Calculated properties

Hf2PtTa3 in R-3m by rev-vdW-DF2 → unit cell volume (hexagonal axes, 18 atoms) 343.2 Å³
YMgGe in I4/mmm by DFT-r2SCAN → unit cell volume (Z = 4) 266.8 Å³
MnNi3S4 in P-43m by LAK → unit cell volume 141.0 Å³, number of formula units Z 1
AlRu2Ta3 in P4/mmm by DFT-PBEsol → unit cell volume (Z = 1) 95.93 Å³
B20 GeRu in P213 by BLYP → unit cell volume 125.8 Å³, number of formula units Z 4
Ir3Ni5 in Cmmm by MACE-MPA-0 (machine-learned potential) → unit cell volume 198.5 Å³, number of atoms in the cell 16, volume per atom 12.41 Å³
Br3La in Cmcm by vdW-DF3-opt2 → unit cell volume 487.6 Å³, number of atoms in the cell 16
MoRhTa4 in P4/mmm by DFT-r2SCAN → unit cell volume 101.0 Å³, number of atoms in the cell 6, volume per atom 16.83 Å³